When Re substituting for Nb in wolframite-type ScNbO4 (P2/c) (25% Re) is calculated with HSE, the a is 4.790 Å, the lattice constant b is 5.652 Å, the lattice constant c is 5.117 Å, the average nearest-neighbor distance at the 6-coordinate dopant site is 1.966 Å and the relative change in volume per atom is -0.167 %.
When Ag3NO3Se (R3c) is calculated with HSE, the a is 8.583 Å, the lattice constant c is 11.81 Å, the theoretical density is 6.143 g/cc, the average nearest-neighbour interatomic distance is 1.851 Å and the mean nearest-neighbour (NN) distance of selenium for a coordination number of 4 is 1.675 Å. In the lab, it shows a = 8.462, c = 11.372 Å (α).
We ran r²SCAN on Sn-site Ge in stannite-type Cu2HgSnS4 (sublattice concentration 1/4) and found that its a is 5.569 Å, its lattice constant c is 10.82 Å, its average nearest-neighbor distance at the 4-coordinate dopant site is 2.270 Å and its relative change in volume per atom is -1.728 %.
When Cs2Hg3I8 (Cm) is calculated with revPBE (remark: it relaxed far from the starting structure), the a is 8.064 Å, the lattice constant b is 23.773 Å, the lattice constant c is 9.072 Å and the β angle is 110.48 °.
We ran GGA-PBEsol on PtSeTe (P21/m) and found that its a is 5.014 Å, its lattice constant b is 3.915 Å, its lattice constant c is 6.755 Å and its ∠(a, c) of the conventional cell is 90.69 °.
We ran rVV10 on Br substituting for Te (6-fold site) in As2Te3 (P-1) (1 in 21) and found that its a is 4.173 Å, its lattice constant b is 4.179 Å, its lattice constant c is 10.11 Å, its average nearest-neighbor distance at the 6-coordinate dopant site is 3.181 Å and its relative change in volume per atom is 0.286 %.
We ran r²SCAN on Y4Ni4Ga (C2/m) and found that its a is 9.911 Å, its lattice constant b is 4.056 Å, its lattice constant c is 9.065 Å, its theoretical density is 6.349 g/cc, its average nearest-neighbour interatomic distance is 2.633 Å and its ∠(a, c) of the conventional cell is 108.6 °.
We ran r²SCAN on Sc2AgIn (P4/mmm) (at 1 GPa) and found that its a is 3.402 Å, its lattice constant c is 7.232 Å, its theoretical density is 6.200 g/cc, its average nearest-neighbour interatomic distance is 2.978 Å and its mean Ag-site bond distance (CN = 8) is 2.946 Å.